First-principles data

- Mg2Zn11 in Pm-3: r2SCAN+rVV10 unit cell volume (39 atoms) 584.2 Å³
- HfRuN2 in P4/mmm: RPBE conventional cell volume (Z = 1) 44.67 Å³